DFT results

- TaCrO4 (space group P2/m, monoclinic): r²SCAN+U volume of the unit cell (12 atoms) 139.6 Å³, volume per atom 11.63 Å³
- Co5B16 (space group Pmma, orthorhombic): r2SCAN meta-GGA volume of the unit cell 300.3 Å³, number of formula units Z 2, volume per atom 7.150 Å³
- Au2HgSnSeTe3 (space group Cm): r2SCAN meta-GGA (remark: doubtful: this method may have relaxed the cell to another structure than the given one) volume of the unit cell 505.2 Å³, number of formula units Z 2
- Mn2Co2Mg3O8 (space group C2/m, monoclinic): r²SCAN+U volume of the unit cell 304.8 Å³, number of atoms in the cell 30
- rocksalt EuS (space group Fm-3m, cubic): r²SCAN+rVV10, at 300 K with vibrations volume of the unit cell 201.3 Å³, number of atoms in the cell 8, volume per atom 25.16 Å³
- MnN2O6 (space group Pa-3): DFT (PBEsol) volume of the unit cell 446.6 Å³, number of formula units Z 4
- Na3ON3 (space group R-3m, rhombohedral): r²SCANh volume of the unit cell (hexagonal axes, 21 atoms) 293.2 Å³
- CuGaSi (space group P-43m): DFT (PBE) volume of the unit cell 196.1 Å³, number of atoms in the cell 12, volume per atom 16.34 Å³
- MgY2GeN4 (space group I-42m): PET-OMat-S (machine-learned potential) volume of the unit cell 244.3 Å³, number of formula units Z 2
- BaCs2H4 (space group I-42d, tetragonal): r2SCAN meta-GGA volume of the unit cell (Z = 4) 666.1 Å³
- HfO2 (space group P3121, trigonal): DFT (PBEsol) (remark: doubtful) volume of the unit cell (Z = 3) 217.7 Å³, volume per atom 24.19 Å³
- Co4HfNbSi4 (space group Cmmm): DFT (PBE) volume of the unit cell 261.9 Å³, number of atoms in the cell 20, volume per atom 13.10 Å³
- 5H polytype of IrBaO3: r2SCAN meta-GGA volume of the unit cell 691.0 Å³, number of formula units Z 10
- GaInAsSb (space group P3m1): r2SCAN meta-GGA volume of the unit cell 344.8 Å³, number of atoms in the cell 12
- Ta2WRe (space group Cmmm): r2SCAN meta-GGA volume of the unit cell 131.4 Å³, number of formula units Z 2, volume per atom 16.43 Å³
- ZrTiS6 (space group Pm): HSE06+D3 volume of the unit cell 148.7 Å³, number of formula units Z 1
- ordered Zr0.75Ti0.25AgIn (space group P-43m, cubic): HSE06 hybrid DFT volume of the unit cell 265.4 Å³, number of atoms in the cell 12, volume per atom 22.12 Å³
- Li8SnPbO8 (space group Amm2): r2SCAN meta-GGA volume of the unit cell (36 atoms) 381.6 Å³
- BaSrNiMoO6 (space group F-43m): AM05 volume of the unit cell 498.1 Å³, number of atoms in the cell 40
- YBaSi4N7 (space group P63mc, hexagonal): r2SCAN meta-GGA volume of the unit cell 313.8 Å³, number of atoms in the cell 26, volume per atom 12.07 Å³
- ReWSe4 (space group P21/m, monoclinic): optB88-vdW volume of the unit cell (Z = 2) 262.0 Å³
- SnCu10Ge (space group C2/m, monoclinic): r2SCAN meta-GGA volume of the unit cell 302.6 Å³, number of formula units Z 2
- NbCu2 (space group P6/mmm): r2SCAN meta-GGA volume of the unit cell (3 atoms) 40.47 Å³, volume per atom 13.49 Å³
- FeTa3 (space group Pm-3n, cubic): DFT (PBEsol) volume of the unit cell (8 atoms) 126.7 Å³
- tetragonal CsAuCl3 perovskite (space group I4/mmm): DFT (PBEsol) volume of the unit cell 582.8 Å³, number of formula units Z 4
- Tl2PdTe3 (space group P-3m1): DFT (PBEsol) volume of the unit cell (6 atoms) 167.0 Å³
- InAgPBr (space group P2/m, monoclinic): PET-OMAD-S (machine-learned potential) volume of the unit cell (12 atoms) 260.3 Å³, volume per atom 21.69 Å³
- ordered In0.4Ga0.6As0.4Sb0.6 (space group Imm2, orthorhombic): MACE-MPA-0 (machine-learned potential) volume of the unit cell 595.1 Å³, number of atoms in the cell 20
- MgTe (space group P42/mnm, tetragonal): r²SCAN+SOC volume of the unit cell 281.3 Å³, number of atoms in the cell 8, volume per atom 35.16 Å³
- ZnCuPd2 (space group Cmmm, orthorhombic): r2SCAN meta-GGA volume of the unit cell (Z = 2) 108.1 Å³, volume per atom 13.51 Å³
- MgLiCsH4 (space group P-6, hexagonal): r2SCAN meta-GGA volume of the unit cell 365.4 Å³, number of formula units Z 3
- Ta2GeC (space group P63/mmc, hexagonal): r2SCAN meta-GGA volume of the unit cell 113.2 Å³, number of atoms in the cell 8